With DFT-r2SCAN, we obtain for MgLa2GeO6 (R-3, rhombohedral) a highest linear electro-optical (Pockels) coefficient of 0.00 pm/V, a largest product of the cubed refractive index and the Pockels coefficient of 0.00 pm/V and a max. EO figure of merit n³r/ε_r (ε_r parallel to the field) of 0.00 pm/V.